formula & space group & case & functional & remark & result \\
\hline
Hg3 Mg3 Se5 Te1 & #156 & - & PBEsol & - & E$_{f}$ -0.64 eV per atom \\
Mo5 Ta4 Zr1 & #123 & - & r²SCAN & - & interband contribution to ε$_{2}$ at 3 eV 19; interband contribution to ε$_{2}$ at 5 eV 16 \\
Ag3 Pt1 & #221 & biaxially strained by -1% in the (111) plane & r²SCAN & without LO-TO splitting & top zone-centre optical mode 184 cm^-1 \\
S2 Ti1 & #61 & - & PET-MAD-S 1.6 (machine-learned potential) & - & lowest zone-center optical phonon frequency (negative if imaginary) 88.57 cm^-1 \\
Ca7 Cl2 H12 & #174 & electrons & HSE06 + SOC & - & thermopower at 600 K for a doping level of 1e+18 cm⁻³ -752 μV/K; thermopower at 600 K for a doping level of 1e+19 cm⁻³ -554 μV/K; thermopower at 600 K for a doping level of 1e+20 cm⁻³ -357 μV/K; thermopower at 600 K for a doping level of 1e+21 cm⁻³ -174 μV/K \\
Ca3 O7 Ti2 & #36 & Sb substituting for Ti (SbTi) & a hydrogen-like model (on r²SCAN's band mass) & a hydrogen-like estimate & donor ionisation energy (E$_{C}$ − E$_{D}$) 0.00 eV; deepest defect level measured from the nearest band edge 0.00 eV \\
As4 Ni3 Sc1 Sr2 & #115 & - & r²SCAN & - & shear modulus G 44.7 GPa; E-modulus 114 GPa; Poisson's ratio ν 0.28; theoretical density 6.16 g cm⁻³; inverse volume compressibility 84.6 GPa; A^U 0.15 \\
bixbyite In$_{2}$O$_{3}$ & - & Al–Zn complex (AlIn–ZnIn) & PBE0 & the host may rearrange around Al_In–Zn_In(+1) & transition level ε(+1/0) measured from the VBM 1.03 eV \\
Br6 Pa1 Sn1 & #12 & - & r²SCAN+rVV10 & - & volume per atom 35.5 Å³ per atom \\
FePdAl2 & P4/mmm & - & r²SCAN & - & unscreened Drude plasma energy 3.98 eV; minimum unscreened plasma energy over polarizations 2.41 eV; lowest plasmon energy 18.98 eV; total solar absorptance of an opaque surface 48 %; light transmittance τ$_{v}$ of a 10 nm layer 23 %; energy width ΔE of the hyperbolic window 0.00 eV \\
Fr2 Np2 O7 & #12 & - & r²SCAN & - & DOS effective mass m$_{d}$* of the conduction band 7.1 m_0; N$_{C}$ (300 K) 4.7e+20 per cm³; energy of the next same-spin conduction band above the lowest conduction band 0.12 eV; effective mass of holes 22 m_0; hole DOS effective mass 19 m_0; VB effective density of states at 300 K 2.1e+21 per cm³ \\
Al1 Bi1 O3 & #160 & holes & HSE06 + SOC & - & thermopower at 300 K for a doping level of 1e+18 cm⁻³ 612 μV/K; thermopower at 300 K for a doping level of 1e+19 cm⁻³ 417 μV/K; thermopower at 300 K for a doping level of 1e+20 cm⁻³ 248 μV/K; thermopower at 300 K for a doping level of 1e+21 cm⁻³ 125 μV/K \\
Al5 Cu1 Zr2 & #55 & - & time-dependent r²SCAN & - & TDDFT principal electron energy-loss peak position 16.6 eV \\
Br4 Cs2 Mg1 & #11 & - & r²SCAN+rVV10 & - & electron band mass 0.37 m_0 \\
Ir1 Pd1 Ti1 & #63 & - & r²SCAN & - & bulk elastic modulus 233 GPa \\
Bi1 Ni1 O4 & #109 & - & r²SCAN+U & - & magnetic moment 0.17 μ_B/atom \\